| Formula | Symmetry | Functional | Sommerfeld coefficient [mJ/(mol K²)] |
|---|---|---|---|
| ZrTiV2S8 | C2/m | PBEsol+DMFT | 38.52 |